{"formula": "hexagonal Ti6HfSiC4", "sg": "P-6m2, No. 187", "xc": "PET-MAD-S 1.6 (machine-learned potential)", "volume [A^3/atom]": 13.0}